Task: estimate the r2SCAN+U result for YCoFeO5 (P21/c).
Answer: first-order pressure coefficient of the electronic gap -19.2 meV/GPa, computed volumetric deformation potential of the energy gap 3.49 eV, computed change in the smallest direct energy gap per unit volumetric strain 3.48 eV, relative change in magnetic moment per unit volumetric strain, (dM/M)/(dV/V) 0.32 and bulk modulus (K) 182 GPa

Q: What does r²SCAN give for YbBPO5 (P3221)?
A: The first-order pressure coefficient of the electronic gap is 12.7 meV/GPa, the computed volumetric deformation potential of the energy gap is -1.39 eV, the computed change in the smallest direct energy gap per unit volumetric strain is -1.40 eV and the bulk modulus (K) is 110 GPa.

Task: estimate the r2SCAN+rVV10 result for SnCl4·5H2O (C2/c).
Answer: first-order pressure coefficient of the electronic gap 46.8 meV/GPa, computed volumetric deformation potential of the energy gap -0.87 eV, computed change in the smallest direct energy gap per unit volumetric strain -0.86 eV and bulk modulus (K) 18.5 GPa

Q: What does r²SCAN give for LiCd4Ge5O14(OH) (P-1)?
A: The first-order pressure coefficient of the electronic gap is 19.9 meV/GPa, the computed volumetric deformation potential of the energy gap is -1.72 eV, the computed change in the smallest direct energy gap per unit volumetric strain is -1.80 eV and the bulk modulus (K) is 86.5 GPa.